* C₁₀H₁₂F₈ in P2₁/c: r2SCAN+rVV10 energy separation ΔE to the next valence band 0.00 eV